Simulation summary

With DFT (PBE), we obtain for tetragonal Ga2 Sc2 Ta1 (I4$_1$/amd) a volume of the unit cell of 792.0 Å³, a number of formula units Z of 8 and a volume per atom of 19.80 Å³. With r2SCAN+rVV10, we obtain for monoclinic Br3 Ce1 Cl1 (C2/m) a cell volume (20 atoms) of 652.0 Å³ and a volume per atom of 32.60 Å³. With r2SCAN meta-GGA, we obtain for orthorhombic Nb1 Pd3 (Pmmn) a volume of the unit cell of 122.6 Å³ and a number of formula units Z of 2. Calculations on Pd2In3 (P-3m1) with optB86b-vdW yield a unit cell volume (Z = 1) of 100.4 Å³ and a volume per atom of 20.08 Å³. With r2SCAN meta-GGA, we obtain for HfTi3Ir4Sn4 (P-43m) a cell volume of 239.9 Å³ and a number of atoms in the cell of 12. With r2SCAN meta-GGA, we obtain for ZrSe (I41md) a conventional cell volume (Z = 4) of 161.1 Å³. With LAK, we obtain for Ti3AlC (Pm-3m) a cell volume V (5 atoms) of 74.08 Å³. Calculations on Co2AgCu (P4mm) with MACE-MPA-0 (machine-learned potential) yield a unit cell volume of 52.57 Å³ and a number of atoms in the cell of 4. Calculations on orthorhombic Cs1 Rb3 Rh2 Sb4 (Amm2) with r2SCAN meta-GGA yield a unit cell volume of 720.1 Å³, a number of formula units Z of 2 and a volume per atom of 36.01 Å³. Calculations on trigonal cesium nitrate (P3$_1$) with optB86b-vdW yield a unit cell volume (45 atoms) of 776.7 Å³. With r2SCAN meta-GGA, we obtain for K3GaF6 (Fm-3m) a cell volume V (Z = 4) of 657.2 Å³. Calculations on monoclinic Ga1 In4 N5 (P2$_1$) with r2SCAN+rVV10 yield a conventional cell volume (20 atoms) of 290.8 Å³.